At the DFT-r2SCAN level, B4 Cr1 in Pnnm shows a single-axis rms displacement u_rms (Cr, 298 K) of 0.040 Å and a single-axis rms displacement u_rms (B, 298 K) of 0.059 Å.

At the DFT-r2SCAN level, Au1 Fe1 Ni1 in Imm2 shows an Im ε_inter at ħω = 0.5 eV of 39, an Im ε_inter at ħω = 0.75 eV of 27, an Im ε_inter at ħω = 1 eV of 22, an Im ε_inter at ħω = 1.25 eV of 23, an Im ε_inter at ħω = 1.5 eV of 29 and an Im ε_inter at ħω = 2 eV of 24.

According to DFT-r2SCAN, Y2InGe2 in P4/mbm has a N(EF) of 0.45 per eV per atom.

At the DFT-r2SCAN level, Cr3 S4 in Fd-3m shows a magnetization of 0.92 T and a spin polarization at the Fermi level of 100 %.

At the DFT-r2SCAN level, Pd3 Sc5 in P6_3/mcm shows a maximum ρλ over the transport axes of 22.9 ×10⁻¹⁶ Ω m².

According to DFT-HSE06, p-type carriers in cubic Rb2KHoF6 (remark: The holes are so heavy that they may hop rather than move in bands, which the calculation assumes) has a peak relaxation-time-normalized power factor at 300 K of 41 ×10¹⁰ W/(m K² s), a peak relaxation-time-normalized power factor at 600 K of 39 ×10¹⁰ W/(m K² s) and a peak relaxation-time-normalized power factor at 900 K of 34 ×10¹⁰ W/(m K² s).

At the PET-OMat-S (machine-learned potential) level, La8 P4 S3 in C2/m shows an E_form of -1.75 eV/atom.

According to DFT-r2SCAN, Fe9 Ta1 W2 in R-3m has a plasma frequency of 2.78 eV, an rms band velocity at the Fermi level of 2.08 ×10⁵ m/s, a bulk resistivity × electron mean free path of 15.1 ×10⁻¹⁶ Ω m², a minimum plasma frequency of 2.68 eV, an ωp,max of 2.83 eV and a resistivity–mean free path product along the best axis of 14.7 ×10⁻¹⁶ Ω m².

At the DFT (LDA) level, the Ge3 La2 Zn6(10-10) surface in P-62m (13.2 Å thin film) shows a density of states within about 0.2 eV of the Fermi energy of 0.360 states/eV per atom.

At the DFT-HSE06 level, Ba2 Np1 S6 in P4_2/nmc shows a calculated Eg of 2.04 eV.

At the DFT-r2SCAN level, Sr3(PO4)2 in P21/c shows a number of electrons in occupied 3p states per P atom of 1.0, a VBM-referenced center of mass of the occupied P 3p partial DOS of -4.43 eV, a number of electrons in occupied 2p states per O atom of 5.1 and a VBM-referenced center of mass of the occupied O 2p partial DOS of -2.14 eV.

According to DFT-HSE06, NbIrPb in F-43m (remark: without LO-TO splitting) has a highest-frequency Γ mode without LO–TO splitting of 184 cm⁻¹.

At the r2SCAN + spin-orbit coupling level, Al1 Hf2 Pt2 Sb1 in I-42d (remark: The undoped crystal's own electrons and holes change the coefficient by 10 μV/K or more up to 10¹⁸ per cm³ at 900 K, and the second set's often at heavier doping and lower temperature too. Those values hang on the gap, and on giving electrons and holes the same relaxation time. HSE06 gives these bands a gap of 1.24 eV) shows an undoped electrical conductivity over relaxation time at 600 K of 0.00033 ×10¹⁸ per Ω m s and an undoped electrical conductivity over relaxation time at 900 K of 0.018 ×10¹⁸ per Ω m s.

At the DFT-r2SCAN level, Al1 Ga2 Pt5 in Pbam shows an Im ε_inter at ħω = 0.5 eV of 30, an Im ε_inter at ħω = 0.75 eV of 31, an Im ε_inter at ħω = 1 eV of 42, an Im ε_inter at ħω = 1.25 eV of 46, an Im ε_inter at ħω = 1.5 eV of 39 and an Im ε_inter at ħω = 2 eV of 24.

According to DFT-r2SCAN, Mo2 Pd3 Pt2 in C2/m has a partial DOS of Mo 4d states at EF per eV and Mo atom of 1.01, a partial DOS of Pd 4d states at EF per eV and Pd atom of 0.43 and a partial DOS of Pt 5d states at EF per eV and Pt atom of 0.49.

According to r2SCAN+rVV10, amorphous Al59Si41 oxide (remark: a learned potential made the glass; this method failed its lab check; its conductivities tend to be low) has a diffuson thermal conductivity (Allen-Feldman) at 300 K of 1.07 W/mK and a thermal diffusivity α at 300 K of 0.517 mm²/s.

At the SCAN+rVV10 level, ordered Sn0.5Ge1.5O3 in R3 (at 0.5 gigapascals) shows a calculated Eg of 3.18 eV.

According to HSE06 + spin-orbit coupling, InAs0.3125P0.6875/AlP0.25Sb0.75 on GaSb(110) has a CBO (AlP0.25Sb0.75 relative to InAs0.3125P0.6875) of 1.019 eV, a VBO (InAs0.3125P0.6875 relative to AlP0.25Sb0.75) of -0.313 eV, a calculated energy gap of InAs0.3125P0.6875 of 0.606 eV and a calculated energy gap of AlP0.25Sb0.75 of 1.313 eV.

According to DFT-r2SCAN, Mn1 N5 Y4 in Pmmn has a crystal density of 5.84 g/cc, a decomposition energy (negative if stable) of 37 meV atom⁻¹ and an E_coh of 6.01 eV/atom.

At the r2SCAN + spin-orbit coupling level, p-type carriers in Ba1 Cu2 O4 in I4_1/a (remark: The undoped crystal's own electrons and holes change the coefficient by 10 μV/K or more up to 10¹⁸ per cm³ at 600 K and up to 10²⁰ at 900 K, and the second set's often at heavier doping and lower temperature too. Those values hang on the gap, and on giving electrons and holes the same relaxation time. r2SCAN usually makes a gap too narrow. HSE06 gives these bands a gap of 2.22 eV; The holes are so heavy that they may hop rather than move in bands, which the calculation assumes) shows a Seebeck coefficient at 600 K and a carrier concentration of 1e+18 cm⁻³ of 789 μV K⁻¹, a Seebeck coefficient at 600 K and a carrier concentration of 1e+19 cm⁻³ of 700 μV K⁻¹, a Seebeck coefficient at 600 K and a carrier concentration of 1e+20 cm⁻³ of 503 μV K⁻¹ and a Seebeck coefficient at 600 K and a carrier concentration of 1e+21 cm⁻³ of 304 μV K⁻¹.

At the Boltzmann equation in r2SCAN+U level, ordered inverse spinel Mn2TiO4 (remark: without scattering by spins) shows a r2SCAN+U Boltzmann-transport phonon thermal conductivity anisotropy factor (highest/lowest direction) at T = 300 K of 1.05, a lowest directional κL at 300 K (r2SCAN+U, phonon BTE) of 6.90 W/mK and an average lattice thermal conductivity at 300 K from the Boltzmann transport equation with r2SCAN+U of 7.03 W/mK.

According to DFT-r2SCAN, Al1 Ca2 Ge1 P1 in P2_1/m has an avg. Bader charge (Ca) of 1.42 e, an avg. Bader charge (Al) of 1.69 e, an avg. Bader charge (Ge) of -2.41 e and an avg. Bader charge (P) of -2.12 e.

At the DFT-r2SCAN level, Bi3 Rh2 in R-3c shows a principal component of the electric field gradient at the rhodium site of 0.16 ×10²¹ V/m², a quadrupole asymmetry parameter for rhodium of 0.08, a principal component of the electric field gradient at the bismuth site of 55.7 ×10²¹ V/m², a quadrupole asymmetry parameter for bismuth of 0.24, a magnitude of the Bi quadrupole coupling constant of 568 MHz and a frequency of the uppermost Bi NQR line of 94.3 MHz.

According to DFT-r2SCAN, Ga1 Ge1 Sc1 Zn1 in Pmmm has a principal component of the electric field gradient at the scandium site of 0.50 ×10²¹ V/m², a quadrupole asymmetry parameter for scandium of 0.15, a magnitude of the Sc quadrupole coupling constant of 2.66 MHz, a frequency of the uppermost Sc NQR line of 0.568 MHz, a principal component of the electric field gradient at the zinc site of 2.17 ×10²¹ V/m² and a quadrupole asymmetry parameter for zinc of 0.94.

According to r2SCAN+U, BaNiRu2O8 in C2/m has a Bader volume averaged over Ba sites of 25.4 Å^3, a Bader volume averaged over Ni sites of 8.4 Å^3, a Bader volume averaged over Ru sites of 12.5 Å^3 and a Bader volume averaged over O sites of 15.5 Å^3.

At the r2SCAN+rVV10 level, Zn-In-Sn-O glass (cation ratio Zn:In:Sn = 50:39:11) (remark: a learned potential made the glass) shows a vibrational specific heat (harmonic, T = 500 K) of 0.472 J g⁻¹ K⁻¹ and a vibrational specific heat (harmonic, T = 600 K) of 0.484 J g⁻¹ K⁻¹.

According to DFT-r2SCAN, InGaO3 in R-3 (at 300 K) has an upper cut-off frequency enclosing 50% of the integrated spectral thermal conductivity κ(ω) of 65 cm⁻¹ and an upper cut-off frequency enclosing 90% of the integrated spectral thermal conductivity κ(ω) of 185 cm⁻¹.

At the AM05 level, KBaSb in P4/nmm shows a calculated Eg of 0.85 eV.

At the DFT-r2SCAN level, Mg1 Rh3 Ta2 in P4/mmm shows an avg. Bader charge (Mg) of 1.58 e, an avg. Bader charge (Ta) of 1.25 e and an avg. Bader charge (Rh) of -1.36 e.

According to DFT-r2SCAN, Ga1 Ge2 Ru3 Sc3 in P-62m has a N(EF) of 0.41 per eV per atom.

At the DFT-r2SCAN level, Sc4 Se1 Si1 Te2 in P2/m shows a N(EF) of 0.47 per eV per atom.

At the DFT-PBEsol level, the Ag2 Sc1 Zn1(110) surface in Cmcm (10.2 Å thin film) shows a surface energy of 1.15 J/m^2.